First-principles data

Formula & Space group & Functional & Cell volume [Å³] & Number of formula units Z & Volume per atom [Å³] \\
\hline
KCo$_{2}$P$_{2}$ & I4/mmm, no. 139 & r2SCAN & 175.1 & 2 & 17.51 \\